Simulation summary

DFT-PBEsol gives MgSc2SiN4 (I-42m) (on the lattice of MgGa2SiN4) a computed band gap of 2.16 eV.

r2SCAN+rVV10 with HSE06 band edges gives Se vacancy in HgCd3Se4 (Pmn21) (site 2a at 0 0.83 0.13, in the growth that favours it most) (remark: further charges may be stable) a formation energy with Fermi level in mid gap of 1.55 eV.

r2SCAN+rVV10 predicts that Cd3In2Br8 (C2/m) has a hole mass (at 2° from a) of 0.65 m_e, a hole mass (along b) of 1.9 m_e and a hole mass (at 2° from the normal to the ab plane) of 2.8 m_e.

WC gives Li3ScAs2 (P-3m1) a density of states within about 0.2 eV of the Fermi level of 0.064 states/eV per atom.

DFT-r2SCAN predicts that Pb5ZnS5Te (Cm) has a formation energy of -0.64 eV per atom.

r2SCAN+rVV10 with HSE06 band edges gives the Cu3VSe4(100) [P-43m]/SrTiO3(100) [Pm-3m] heterointerface a valence offset (film less substrate) of 1.50 eV and a conduction offset (film less substrate) of -0.144 eV.

DFT-r2SCAN gives FeCoAl2 (P4/mmm) a states at the Fermi level of 0.44 per eV per atom.

DFT-HSE06 predicts that Bi2NiSnO6 (P2_1/c) has a sizes of the largest moments within atomic spheres (Ni) of 1.73 μB.

DFT-r2SCAN gives La12Ga20O47Te(010) surface (P1) a surface energy of 1.10 J/m².

PET-OMAD-S (machine-learned potential) predicts that Nb8In (I4/mmm) has a shear modulus (Hill average) of 25.01 GPa, a Young's modulus (Hill average) of 70.88 GPa, an elastic constant C11 of 165.2 GPa, an elastic constant C12 of 135.5 GPa, an elastic constant C13 of 121.1 GPa and an elastic constant C33 of 196.7 GPa.

DFT-r2SCAN gives La2Co2Zn2C (C2/m) a field gradient Vzz (La) of 4.81 ×10²¹ V/m², a field gradient's asymmetry (La) of 0.04, a quadrupole coupling size (La) of 24.0 MHz, a highest NQR line (La) of 5.14 MHz, a field gradient Vzz (Co) of -1.92 ×10²¹ V/m² and a field gradient's asymmetry (Co) of 0.63.

PBEsol with spin–orbit coupling gives WRh3 (P63/mmc) a resistivity at 300 K of 20.0 μΩ cm.

DFT-r2SCAN gives ordered Mg0.75Zn0.25Pt (I4/mmm) a formation energy of -0.85 eV per atom.

DFT-r2SCAN gives SrRhTeO6 (P-31c) an electron mass (in the ab plane) of 5.2 m_e and an electron mass (along c) of 9.3 m_e.

DFT-HSE06 gives MgNiSn2O6 (R3) (spins alternating (0001) planes) a computed band gap of 3.80 eV.

DFT-r2SCAN gives Ba2MgAg4Al3 (P-4m2) a resistivity times mean free path along worst axis of 21.7 ×10⁻¹⁶ Ω m².

DFT-r2SCAN predicts that FrCuCoS2 (I-4m2) has an electron mass (in the ab plane) of 1.1 m_e and an electron mass (along c) of 1.1 m_e.

DFT-r2SCAN gives Zr4ON (C2/c) a width of hyperbolic range of 0.00 eV and a mean interband ε2 from 800 to 2500 nm of 35.

GW (G0W0@r2SCAN) gives AgZn2InS4 (I-42m) a computed band gap of 2.30 eV. When Ag0.5In0.5ZnS2 (alloy) is measured, the optical gap is 1.95 eV (solid solution of ZnS and AgInS2).

r2SCAN shifted to the HSE06 gap gives Na2LuF6 (P1) a computed onset above band gap of 0.02 eV, an onset of direct absorption at 10 per μm of 2.46 eV, a direct absorption at 589 nm of 0.00 per μm and an efficiency of an ideal solar cell 0.5 μm thick by direct absorption of 13.2 %.

DFT-r2SCAN predicts that SrAl2O4 (P21) has a largest longitudinal e of 0.94 C/m², a largest longitudinal d of 8.5 pC/N, a largest shear d of 10.3 pC/N, a size of hydrostatic d of 4.7 pC/N, a largest longitudinal g of 99.0 mV m/N and a largest thickness coupling k2 of 7.3 %.

r2SCAN+U predicts that Ca2MnNbO6 (P2_1/c) has an electron density of states mass of 0.66 m_e, an effective density of conduction states at 300 K of 1.4e+19 per cm³, a distance to the next conduction band of its spin of 0.34 eV, a hole mass of 0.91 m_e, a hole density of states mass of 2.7 m_e and an effective density of valence states at 300 K of 1.1e+20 per cm³.

r2SCAN+rVV10 gives C14H8Br2F2O2 (P2_1/c) an electron mass (along b) of 1.5 m_e, an electron mass (normal to the bc plane) of 5.7 m_e and an electron mass (along c) of 42 m_e.

DFT-r2SCAN gives Sc2CoRu (P4/mmm) a log moment slope with log volume of 2.10 and a hydrostatic bulk modulus of 118 GPa.

HLE16 predicts that ordered Ga0.5Al0.5P0.5As0.5 (R3m) (-2% uniaxial strain along [0001]) has a computed smallest direct gap of 1.656 eV.

DFT-HSE06 gives LaCu7O12 (Im-3) a formation energy of -0.74 eV per atom.

DFT-HSE06 predicts that KGaPo2(101) surface (I4/mcm) (5.5 Å film) has a computed smallest direct gap of 2.248 eV.

DFT-r2SCAN predicts that MnFe5Rh6 (Cmmm) has a volume of 13.6 Å³ per atom.

r2SCAN+U gives MgTi3V5O16 (P1) an energy above hull of 95 meV/atom and a density of 4.12 g/cm³.

HISS+SOC gives YGaSiGe (P4/mmm) a volume of 18.8 Å³ per atom.

DFT-r2SCAN gives CaNi5 (P6/mmm) a log moment slope with log volume of 0.98 and a hydrostatic bulk modulus of 137 GPa.

r2SCAN+rVV10 predicts that Cs2CdTiS4 (Fddd) has a mean Bader charge (Cs) of 0.84 e, a mean Bader charge (Cd) of 0.78 e, a mean Bader charge (Ti) of 1.77 e and a mean Bader charge (S) of -1.05 e.